Calculated properties

PbZrO₃ (PZO) (space group R3̄c, No. 167), sheared by +1.5% between the [11̄00] and [0001] axes / r²SCAN / onset of strong absorption (10 per μm): 3.747 eV / reflectance at 589 nm: 19.24 % / refractive index at 589 nm: 2.563 / extinction coefficient at 589 nm: 0.000 / refractive index at 193 nm: 2.533 / extinction coefficient at 193 nm: 1.849 [experimental value: unstrained PbZrO3 (Pbam): refractive index = 2.2 (at 589 nm, greatest principal value)]
Cs3AlF6 (space group I4/mmm) / r²SCAN / onset of strong absorption (10 per μm): 7.993 eV / reflectance at 589 nm: 4.247 % / refractive index at 589 nm: 1.519 / extinction coefficient at 589 nm: 0.000 / refractive index at 193 nm: 1.658 / extinction coefficient at 193 nm: 0.000
magnesium aluminum oxide spinel, ε_[111] = +1.5%, uniaxial / r2SCAN+D3(BJ) (remark: doubtful: the k-mesh, or the interpolation on it, may be too coarse) / onset of strong absorption (10 per μm): 6.719 eV
In₂PbF₄ (space group I4/mmm, No. 139) / HLE17 / onset of strong absorption (10 per μm): 3.042 eV / reflectance at 589 nm: 15.02 % / refractive index at 589 nm: 2.266 / extinction coefficient at 589 nm: 0.000 / refractive index at 193 nm: 1.423 / extinction coefficient at 193 nm: 0.666
SrMgO₄ (space group C2, No. 5), ε_biax = +1.5% in the (100) plane, all other strains zero / RS-DDH / onset of strong absorption (10 per μm): 6.559 eV / reflectance at 589 nm: 6.328 % / refractive index at 589 nm: 1.672 / extinction coefficient at 589 nm: 0.000 / refractive index at 193 nm: 2.084 / extinction coefficient at 193 nm: 0.030
CeS₂ (cerium disulfide) (space group Fm3̄m, No. 225) / B3PW91 / onset of strong absorption (10 per μm): 2.369 eV / reflectance at 589 nm: 35.80 % / refractive index at 589 nm: 3.979 / extinction coefficient at 589 nm: 0.003 / refractive index at 193 nm: 1.815 / extinction coefficient at 193 nm: 0.927
Na2ZnSnS4 (space group I-42m) / AK13 / onset of strong absorption (10 per μm): 4.033 eV / reflectance at 589 nm: 11.87 % / refractive index at 589 nm: 2.051 / extinction coefficient at 589 nm: 0.000 / refractive index at 193 nm: 2.094 / extinction coefficient at 193 nm: 1.207
Cs4BiSbO5 (space group Cm) / HSE06 / onset of strong absorption (10 per μm): 3.890 eV / reflectance at 589 nm: 9.295 % / refractive index at 589 nm: 1.877 / extinction coefficient at 589 nm: 0.000 / refractive index at 193 nm: 1.998 / extinction coefficient at 193 nm: 0.698
Cd2Zn3S4Te (space group R3m) / M08-SO / onset of strong absorption (10 per μm): 4.651 eV / reflectance at 589 nm: 16.59 % / refractive index at 589 nm: 2.374 / extinction coefficient at 589 nm: 0.012 / refractive index at 193 nm: 3.135 / extinction coefficient at 193 nm: 0.922
Na₂AlH₅ (space group P4/mmm, No. 123), (110) in-plane biaxial strain of +3.6% / r2SCAN+rVV10 / onset of strong absorption (10 per μm): 5.157 eV / reflectance at 589 nm: 7.822 % / refractive index at 589 nm: 1.776 / extinction coefficient at 589 nm: 0.000 / refractive index at 193 nm: 2.564 / extinction coefficient at 193 nm: 0.945
CaWO4 (space group I41/a) / GW (G0W0 from r2SCAN) / onset of strong absorption (10 per μm): 6.731 eV / reflectance at 589 nm: 10.38 % / refractive index at 589 nm: 1.951 / extinction coefficient at 589 nm: 0.000 / refractive index at 193 nm: 2.596 / extinction coefficient at 193 nm: 0.008 [experimental value: refractive index = 1.92 (scheelite, at 589 nm, mean index)]
TlCuSe (space group P6₃/mmc, No. 194) / r²SCAN / onset of strong absorption (10 per μm): 1.773 eV / reflectance at 589 nm: 39.91 % / refractive index at 589 nm: 4.247 / extinction coefficient at 589 nm: 0.860 / refractive index at 193 nm: 1.446 / extinction coefficient at 193 nm: 1.905
PbTiGeO₅ (space group C2/c, No. 15), at 16 GPa / TASK / onset of strong absorption (10 per μm): 3.360 eV / reflectance at 589 nm: 15.34 % / refractive index at 589 nm: 2.288 / extinction coefficient at 589 nm: 0.000 / refractive index at 193 nm: 2.195 / extinction coefficient at 193 nm: 0.645
CsK₂TlCl₄ (space group P2/m, No. 10), ε_biax = +1.5% in the (010) plane, all other strains zero / r²SCAN / onset of strong absorption (10 per μm): 4.896 eV / reflectance at 589 nm: 7.056 % / refractive index at 589 nm: 1.723 / extinction coefficient at 589 nm: 0.000 / refractive index at 193 nm: 1.428 / extinction coefficient at 193 nm: 0.695
thortveitite-type scandium pyrogermanate (space group C2/m, No. 12), at 12 GPa / BEEF-vdW / onset of strong absorption (10 per μm): 5.090 eV / reflectance at 589 nm: 11.09 % / refractive index at 589 nm: 1.998 / extinction coefficient at 589 nm: 0.000 / refractive index at 193 nm: 2.497 / extinction coefficient at 193 nm: 0.995 [experimental value: Sc2Ge2O7 (C2/m) at ambient pressure: refractive index = 1.847]
LuTaO₄ (lutetium tantalate) (space group I4₁/amd, No. 141) / HSE06 / onset of strong absorption (10 per μm): 7.065 eV / reflectance at 589 nm: 9.719 % / refractive index at 589 nm: 1.906 / extinction coefficient at 589 nm: 0.000 / refractive index at 193 nm: 2.374 / extinction coefficient at 193 nm: 0.012